DFT results

[r2SCAN] Mg2In (P-1): mean net atomic charge of Mg from Bader analysis = 1.23 e, mean net atomic charge of In from Bader analysis = -2.46 e
[r2SCAN] AgRuO3 (Pmmm, No. 47): mean net atomic charge of Ag from Bader analysis = 0.82 e, mean net atomic charge of Ru from Bader analysis = 1.99 e, mean net atomic charge of O from Bader analysis = -0.93 e
[r2SCAN] NbAgGa2 (P4/mmm, No. 123): mean net atomic charge of Nb from Bader analysis = 0.86 e, mean net atomic charge of Ag from Bader analysis = -0.53 e, mean net atomic charge of Ga from Bader analysis = -0.16 e
[r2SCAN+rVV10] K2LaYTe4 (P2/m, No. 10): mean net atomic charge of K from Bader analysis = 0.79 e, mean net atomic charge of La from Bader analysis = 1.75 e, mean net atomic charge of Y from Bader analysis = 1.89 e, mean net atomic charge of Te from Bader analysis = -1.31 e
[r2SCAN] Y2Mn4Ga3C3 (C2, No. 5): mean net atomic charge of Y from Bader analysis = 1.69 e, mean net atomic charge of Mn from Bader analysis = 0.79 e, mean net atomic charge of Ga from Bader analysis = -0.62 e, mean net atomic charge of C from Bader analysis = -1.56 e
[r2SCAN+rVV10] Mo2Te3Se (Pm): mean net atomic charge of Mo from Bader analysis = 0.75 e, mean net atomic charge of Te from Bader analysis = -0.31 e, mean net atomic charge of Se from Bader analysis = -0.59 e
[r2SCAN] BaPt4Ga4 (P4_2/nmc, No. 137): mean net atomic charge of Ba from Bader analysis = 1.37 e, mean net atomic charge of Pt from Bader analysis = -1.00 e, mean net atomic charge of Ga from Bader analysis = 0.66 e
[r2SCAN] Hf2TiPd3 (Cmmm, No. 65): mean net atomic charge of Hf from Bader analysis = 1.65 e, mean net atomic charge of Ti from Bader analysis = 1.16 e, mean net atomic charge of Pd from Bader analysis = -1.48 e
[r2SCAN] La4PdSn3 (Pmm2, No. 25): mean net atomic charge of La from Bader analysis = 1.35 e, mean net atomic charge of Pd from Bader analysis = -1.45 e, mean net atomic charge of Sn from Bader analysis = -1.31 e
[r2SCAN+rVV10] C17H14Cl2N2O2 (P-1, No. 2): mean net atomic charge of C from Bader analysis = 0.21 e, mean net atomic charge of H from Bader analysis = 0.15 e, mean net atomic charge of O from Bader analysis = -1.21 e, mean net atomic charge of N from Bader analysis = -1.33 e, mean net atomic charge of Cl from Bader analysis = -0.25 e
[r2SCAN+rVV10] C10H10N2O3 (P-1, No. 2): mean net atomic charge of C from Bader analysis = 0.33 e, mean net atomic charge of H from Bader analysis = 0.32 e, mean net atomic charge of O from Bader analysis = -1.27 e, mean net atomic charge of N from Bader analysis = -1.35 e
[r2SCAN] Sc2Pd2Sn (R-3m): mean net atomic charge of Sc from Bader analysis = 1.49 e, mean net atomic charge of Pd from Bader analysis = -1.22 e, mean net atomic charge of Sn from Bader analysis = -0.53 e